Calculated properties

Calculations on La3IrSn3Ge2 (space group P-62m) with HSE06 yield a computed energy band gap of 0.00 eV.
Calculations on an Al₃Sc (111) coating on Si-terminated V₃Si (111) with r2SCAN+rVV10 yield a separation work of 2.82 J m-2, an adhesion work (no more than twice the surface energy of the metal) of 2.82 J m-2, an equilibrium wetting angle θeq of 28 ° and a film–substrate separation of 1.61 Å.
Calculations on cubic TiN (100) deposited on delafossite CuCrO₂ (1-102) with r2SCAN+rVV10 yield a shortest nearest-neighbor distance across the interface of 2.04 Å and a dipole potential step across the interface of -0.607 eV.
With r²SCAN, we obtain for Ni₇Hf₄Ge₆ (space group Im-3m, #229) a mean Bader atomic volume of hafnium of 13.2 Å3, a mean Bader atomic volume of nickel of 12.8 Å3 and a mean Bader atomic volume of germanium of 16.6 Å3.
Calculations on Rb2UAs2S6 (space group C2/m) with r2SCAN + SOC yield an energy separation of the spin-split valence bands of 0.00 meV, a valence-band spin-splitting coefficient α of 0.00 eV Å, a CB spin splitting of 0.00 meV and a linear spin-splitting coefficient of the conduction band of 0.00 eV Å.
Calculations on LaScₓIn₁₋ₓO₃ (x = 0.5)/LaInO₃, coherently strained to (001)-oriented LaSc₀.₅In₀.₅O₃ with a dielectric-dependent hybrid + SOC (remark: this method failed a lab check: barrier for electrons) yield a conduction-band offset (LaInO₃ minus LaSc₀.₅In₀.₅O₃) of -1.450 eV.
With r²SCAN, we obtain for the 99Ru Mössbauer parameters of RuNb₁₅ (space group Pm-3m, #221) a Ru Mössbauer isomer shift with respect to ruthenium metal of 0.04 mm/s and a Ru quadrupole coupling constant of 0.00 mm/s.
With r²SCAN, we obtain for KAgO (space group I4/mmm) a wavenumber of the highest-lying longitudinal polar phonon of 547 cm^-1.
Calculations on MoSrF₆ (space group R-3, #148) with r2SCAN+U and HSE06 yield a frequency of the strongest IR mode of 507 cm^-1, a band strength A of the most intense IR absorption of 1272 km/mol, an IR intensity summed over all modes of 2472 km/mol and a wavenumber of the highest-lying longitudinal polar phonon of 648 cm^-1.
Calculations on Zn₃Mg₂O₅ (space group I-4m2, #119) with rigid-ion Morse (force field) yield a Voigt–Reuss–Hill shear modulus of 34.59 GPa, an isotropic Young's modulus in the Voigt–Reuss–Hill (VRH) scheme of 95.79 GPa, a C11 of 207.4 GPa, a C12 of 78.48 GPa, a C13 of 129.6 GPa and a C33 of 156.5 GPa.
With r²SCAN, we obtain for AuRuLa₂C (space group P4/mmm, #123) a G-modulus of 37.9 GPa, a Young's modulus (Y) of 101 GPa, a Poisson's ratio ν of 0.34, a ρ of 8.80 g cm⁻³, a bulk modulus (K) of 98.6 GPa and a universal anisotropy index A^U of 4.1.
Calculations on Nb₄Pb₃O₁₃ (space group R3m, #160) with r²SCAN yield a n(O 2p) per atom summed over filled states of 4.9 and an oxygen 2p band centre (filled states only, valence band top at zero) of -2.38 eV.
Calculations on magnesium tetrafluoroborate (space group C2/m, #12) with r2SCAN and r2SCAN+rVV10 yield a high-frequency dielectric constant ε∞ of 1.82, an ionic dielectric constant ε_ion of 1.75, an optical index n of 1.35, a double refraction of 0.002, an electronic zero-frequency reflectivity R(0) of 0.022 and an electronic polarizability αe of 6.23 Å³ per formula unit.
With r2SCAN, from the Fermi surface, we obtain for Be₂Mo₂Ta (space group P4/mbm, #127) an average Drude plasma frequency of 4.10 eV.
With r2SCAN with the gap of HSE06, with independent particles, we obtain for HgGe₅Si₂SbAs (space group P3m1, #156) a film extinction coefficient at 365 nm of 2.05 and a film n at 365 nm of 4.10.
Calculations on PdCs₂As₂ (space group Cmcm, #63) (temp. 300 K) with r2SCAN+rVV10 yield a κph ∥ a of 0.63 W/(m·K), a lattice thermal conductivity along the b axis of 0.47 W/(m·K) and a c-axis lattice thermal conductivity of 1.0 W/(m·K).
Calculations on TaTiLaO₆ (space group P312, #149) with r2SCANh yield a computed smallest valence-to-conduction band separation at the same k-point of 5.03 eV, a computed fundamental gap including spin–orbit effects of 4.86 eV, a ρ of 6.36 g cm⁻³ and an energy above the lowest-energy combination of other phases of 19 meV per atom.
With r2SCAN+D3(BJ), we obtain for Cl substituting for S (site 1 of 2) in ZrS2 (space group P63mc) (1 in 16) (remark: doubtful: the moment doesn't fit the electron count, so bands are partly filled on this k-mesh) a total spin moment per cell of 0.652 μ_B and a maximum atom-resolved spin moment of 0.107 μ_B.
With r2SCAN+U, we obtain for Ta₈Cr₃O₂₄ (space group Imm2, #44) a magnetic moment of 0.29 Bohr magnetons per atom.
Calculations on valence-band holes in Cd₂HgMgSe₄ (space group I-42m, #121) with HSE06 + SOC yield a maximum power factor divided by relaxation time at 600 K with a Seebeck coefficient magnitude of at least 100 μV/K of 24 ×10¹⁰ W/(m K² s).
Calculations on C16H18Cl2N2O10Pd (space group P-1) with r2SCAN+rVV10 yield a magnitude of the Cl quadrupole coupling constant of 33.4 MHz and a frequency of the uppermost Cl NQR line of 17.1 MHz.
Calculations on P63mc GaN(10-10) on Pnnm RuAs2(010) with r2SCAN+rVV10 with HSE06 band edges yield a valence-band offset (GaN minus RuAs₂) of -0.780 eV and a conduction-band offset (GaN minus RuAs₂) of 1.42 eV.
Calculations on Pt₂CoHf (space group P4/mmm, #123) with r²SCAN yield a magnetic moment of 0.00 Bohr magnetons per atom.
With r²SCAN, we obtain for Ag₆Zr₂Sc (space group R-3m, #166) a formation energy from the elements of -0.07 eV/atom.